Calculated properties

At the DFT-r2SCAN level, PtGeS (P213) shows an average QTAIM charge of Pt of -0.30 e, an average QTAIM charge of Ge of 0.88 e and an average QTAIM charge of S of -0.57 e.

At the r2SCAN+U level, triclinic KCoCO7P (P-1) shows an average QTAIM charge of K of 0.91 e, an average QTAIM charge of Co of 1.76 e, an average QTAIM charge of C of 2.36 e, an average QTAIM charge of P of 3.87 e and an average QTAIM charge of O of -1.27 e.

According to r2SCAN+rVV10, monoclinic Pu2CrRb3Se6 (C2/m) has a cell volume per atom of 29.4 Å3/atom.

According to r2SCAN+U+rVV10, triclinic CuCoO5As (P-1) has a mass density of 5.35 g/cm³, an energy relative to competing phases of 65 meV per atom and a density of states at the Fermi level of 0.17 per eV per atom.

According to DFT-r2SCAN, tetragonal Ti4Sb2N (I4/mmm) has a N(EF) including spin-orbit coupling of 0.66 per eV per atom.

At the DFT-HSE06 level, tetragonal In2Pd3 (I4/mmm) shows a softest optical mode frequency at q = 0 (negative if unstable) of 84.16 cm⁻¹.

According to DFT-r2SCAN, tetragonal PdNiNbTa (P4mm) has an average QTAIM charge of Ta of 0.73 e, an average QTAIM charge of Nb of 0.77 e, an average QTAIM charge of Ni of -0.64 e and an average QTAIM charge of Pd of -0.87 e.

According to DFT-r2SCAN, rhombohedral ordered Sn0.25Ge0.75 (R3m) ((0001) in-plane biaxial strain of +1.5%) has a DOS within ~0.2 eV of EF of 0.050 states/eV per atom, a strain-induced change in total energy of 4.470 meV per atom and an average in-plane normal stress (+ tensile, − compressive) of 2.000 GPa.

According to DFT-r2SCAN, orthorhombic Al4MnLa (Pmma) has an average Bader volume per La atom of 23.1 Å^3, an average Bader volume per Mn atom of 25.8 Å^3 and an average Bader volume per Al atom of 16.1 Å^3.

According to DFT (LDA), stannite Cu2ZnGeSe4 (I-42m) (remark: doubtful: it includes the strain energy of another functional's geometry) has an E_f of -0.33 eV/atom.

According to DFT-r2SCAN, rhombohedral ScZn2BiO6 (R3) has an εs of 20.3.

At the r2SCAN+rVV10 level, monoclinic Ca2SrBa3Te6 (C2/m) shows a mean force-constant self-term for Ba of 65 N/m, a mean force-constant self-term for Sr of 67 N/m, a mean force-constant self-term for Ca of 51 N/m and a mean force-constant self-term for Te of 63 N/m.

At the SevenNet-0 (machine-learned potential) level, Ba3Sc2Cu2O5Se2 (I4/mmm) (on the lattice of Ba3Sc2Cu2O5S2) shows a softest optical mode frequency at q = 0 (negative if unstable) of 44.26 cm⁻¹.

According to r2SCAN+rVV10, C10H10N4O3 (C2) has an average Bader volume per C atom of 8.6 Å^3, an average Bader volume per H atom of 4.9 Å^3, an average Bader volume per O atom of 16.9 Å^3 and an average Bader volume per N atom of 13.2 Å^3.

According to MACE-MPA-0 (machine-learned potential), Se substituting for N in Ti4N2AsSb (P-6m2) (1 in 8) has an energy of substitution of 3.01 eV.

According to DFT-r2SCAN, orthorhombic MgTl2KF5 (Immm) has a calculated Eg^dir of 3.95 eV and a calculated band gap with SOC of 3.73 eV.